First-principles data

Ca₁₇Mg₁₁Al (space group Cm) by r²SCAN → energy above hull 59 meV/atom, cohesive energy 2.03 eV/atom, states at Fermi level 0.75 per eV per atom, unenhanced Sommerfeld coefficient 51.3 mJ/(mol K²), density 1.69 g/cm³
La₆Mg₅Ag (space group Cmmm) by r²SCAN → energy above hull 18 meV/atom, cohesive energy 3.05 eV/atom, states at Fermi level 0.92 per eV per atom, unenhanced Sommerfeld coefficient 25.9 mJ/(mol K²), density 4.77 g/cm³
Au₂ZnIn (space group P2₁/m) by r²SCAN → energy above hull 61 meV/atom, cohesive energy 2.87 eV/atom, states at Fermi level 0.33 per eV per atom, unenhanced Sommerfeld coefficient 3.12 mJ/(mol K²), density 12.66 g/cm³, formation energy with spin-orbit coupling -0.200 eV/atom
La₄ZnSn₃ (space group Pmm2) by r²SCAN → energy above hull 77 meV/atom, cohesive energy 4.15 eV/atom, states at Fermi level 0.54 per eV per atom, unenhanced Sommerfeld coefficient 10.24 mJ/(mol K²), density 6.45 g/cm³, formation energy with spin-orbit coupling -0.781 eV/atom
AgZn₄Al₇ (space group P-3m1) by r²SCAN → energy above hull 37 meV/atom, cohesive energy 2.80 eV/atom, states at Fermi level 0.31 per eV per atom, unenhanced Sommerfeld coefficient 8.6 mJ/(mol K²), density 4.94 g/cm³
WNi₁₅Al₄ (space group P4/mmm) by r²SCAN → energy above hull 1 meV/atom, cohesive energy 4.96 eV/atom, states at Fermi level 0.43 per eV per atom, unenhanced Sommerfeld coefficient 20.2 mJ/(mol K²), density 8.78 g/cm³, formation energy with spin-orbit coupling -0.356 eV/atom
La₂Co₃CuGe₄ (space group P-4m2) by r²SCAN → energy above hull 11 meV/atom, cohesive energy 4.69 eV/atom, states at Fermi level 0.49 per eV per atom, unenhanced Sommerfeld coefficient 11.5 mJ/(mol K²), density 7.63 g/cm³
Sc₃MgAl₁₂ (space group P4/mmm) by r²SCAN → energy above hull 17 meV/atom, cohesive energy 3.90 eV/atom, states at Fermi level 0.33 per eV per atom, unenhanced Sommerfeld coefficient 12.5 mJ/(mol K²), density 2.93 g/cm³
La12Co5Al (space group C2/m) by r²SCAN → energy above hull 45 meV/atom, cohesive energy 4.20 eV/atom, states at Fermi level 0.73 per eV per atom, unenhanced Sommerfeld coefficient 30.8 mJ/(mol K²), density 6.59 g/cm³
Sc₂S (space group Pnma) by r²SCAN → energy above hull 81 meV/atom, cohesive energy 5.00 eV/atom, states at Fermi level 0.66 per eV per atom, unenhanced Sommerfeld coefficient 4.65 mJ/(mol K²), density 3.59 g/cm³
TiPdGe (space group P6₃mc) by r²SCAN → energy above hull 76 meV/atom, cohesive energy 4.88 eV/atom, states at Fermi level 0.22 per eV per atom, unenhanced Sommerfeld coefficient 1.59 mJ/(mol K²), density 7.89 g/cm³
Ca2PdZn6 (space group P-3m1) by r²SCAN → energy above hull 41 meV/atom, cohesive energy 2.25 eV/atom, states at Fermi level 0.40 per eV per atom, unenhanced Sommerfeld coefficient 8.55 mJ/(mol K²), density 5.91 g/cm³
SrMg₅Ni₂ (space group Immm) by r²SCAN → energy above hull 81 meV/atom, cohesive energy 2.50 eV/atom, states at Fermi level 0.63 per eV per atom, unenhanced Sommerfeld coefficient 11.92 mJ/(mol K²), density 3.13 g/cm³
YSbAs2 (space group Pm) by r2SCAN+rVV10 → energy above hull 73 meV/atom, cohesive energy 4.16 eV/atom, states at Fermi level 0.04 per eV per atom, unenhanced Sommerfeld coefficient 0.40 mJ/(mol K²), density 5.90 g/cm³, formation energy with spin-orbit coupling -0.846 eV/atom
CaScNi₂Al₄ (space group Amm2) by r²SCAN → energy above hull 38 meV/atom, cohesive energy 4.28 eV/atom, states at Fermi level 0.49 per eV per atom, unenhanced Sommerfeld coefficient 9.20 mJ/(mol K²), density 3.80 g/cm³
Ru₂MnAl (space group P4/mmm) by r²SCAN → energy above hull 35 meV/atom, cohesive energy 5.31 eV/atom, states at Fermi level 0.51 per eV per atom, unenhanced Sommerfeld coefficient 4.84 mJ/(mol K²), density 8.93 g/cm³